Computed values

When Al$_{2}$Ga$_{9}$Y$_{3}$ (space group Immm) is calculated with r2SCAN, the colour CIELAB (L*) is 85, the colour CIELAB (a*) is 1, the colour CIELAB (b*) is 1 and the colour CIELAB (C*) is 1.

We ran r2SCAN+rVV10 on PdCo$_{3}$Se$_{8}$ (space group C2/m) and found that its colour CIELAB (L*) is 77, its colour CIELAB (a*) is 0.00, its colour CIELAB (b*) is -1 and its colour CIELAB (C*) is 1.

When GaRu$_{2}$P (space group P4/mmm) is calculated with r2SCAN, the colour CIELAB (L*) is 75, the colour CIELAB (a*) is -2, the colour CIELAB (b*) is -8 and the colour CIELAB (C*) is 8.

We ran r2SCAN on AlTa$_{3}$N (space group Cmcm) and found that its colour CIELAB (L*) is 78, its colour CIELAB (a*) is 0.00, its colour CIELAB (b*) is 3 and its colour CIELAB (C*) is 3.

We ran r2SCAN on In$_{2}$Pd$_{4}$YCa (space group P-6m2) and found that its colour CIELAB (L*) is 75, its colour CIELAB (a*) is 8, its colour CIELAB (b*) is 5 and its colour CIELAB (C*) is 10.

When AlTa3N4 (space group Pm-3m) is calculated with r2SCAN, the colour CIELAB (L*) is 97, the colour CIELAB (a*) is -1, the colour CIELAB (b*) is 4 and the colour CIELAB (C*) is 4.

When Cu$_{2}$Pd$_{7}$ (space group P-31m) is calculated with r2SCAN, the colour CIELAB (L*) is 86, the colour CIELAB (a*) is 1, the colour CIELAB (b*) is 3 and the colour CIELAB (C*) is 3.

When Ir$_{6}$Hf$_{2}$B (space group Fm-3m) is calculated with r2SCAN, the colour CIELAB (L*) is 75, the colour CIELAB (a*) is -1, the colour CIELAB (b*) is -1 and the colour CIELAB (C*) is 1.

We ran r2SCAN on BaAu3Al4 (space group P4/mmm) and found that its colour CIELAB (L*) is 77, its colour CIELAB (a*) is 12, its colour CIELAB (b*) is 7 and its colour CIELAB (C*) is 14.

We ran r2SCAN on Ir$_{2}$Ni (space group P-3m1) and found that its colour CIELAB (L*) is 88, its colour CIELAB (a*) is 1, its colour CIELAB (b*) is 2 and its colour CIELAB (C*) is 2.

We ran r2SCAN on Zn$_{16}$AgHf$_{2}$ (space group R3m) and found that its colour CIELAB (L*) is 79, its colour CIELAB (a*) is 1, its colour CIELAB (b*) is 0.00 and its colour CIELAB (C*) is 1.

We ran r2SCAN on Pd$_{5}$Ti$_{2}$ (space group C2/c) and found that its colour CIELAB (L*) is 79, its colour CIELAB (a*) is 2, its colour CIELAB (b*) is -1 and its colour CIELAB (C*) is 2.